formula  symmetry  case  method  lattice thermal conductivity along the a axis within a single 100 nm grain [W m⁻¹ K⁻¹]  grain-interior phonon thermal conductivity parallel to b at 100 nm grain size [W m⁻¹ K⁻¹]  lattice thermal conductivity along the c axis within a single 100 nm grain [W m⁻¹ K⁻¹]
Ag2 F8 Mg3  C2/m, No. 12  at a temperature of 300 K  r²SCAN  1.2  1.7  2.4
O14 P4 Sr1 V2  P-1, No. 2  at a temperature of 600 K  r2SCAN+U  1.8  1.8  1.4
Au1 La1 O3  P21/m, No. 11  at a temperature of 300 K  r²SCAN  4.3  8.4  5.9
Cu2ZnO4  R3m  at 600 K  r²SCAN  5.2  5.2  4.8
PrOI  P4/nmm  at 600 K  r2SCAN+rVV10  3.4  3.4  0.43
F5 Ga1 Mg1  P212121, No. 19  at a temperature of 600 K  r²SCAN  2.3  2.4  1.6